Simulation summary

When LiGaO2 (Pna21) is measured, the density is 4.19 g/cm³ (orthorhombic, class 2mm). DFT-r2SCAN gives beta-lithium gallate a G of 50.5 GPa, an elastic modulus (E) of 129 GPa, a lateral contraction ratio ν of 0.27, a crystallographic density Dx of 4.21 g/cc, a bulk modulus of elasticity of 94.7 GPa and a universal anisotropy index A^U of 0.08.